First-principles data

4H-SiC (space group P63mc), V_C defect by HSE06 => charge-state transition level (-2/-1) referenced to the VBM 2.74 eV, charge-state transition level (-2/-1) under the CBM 0.40 eV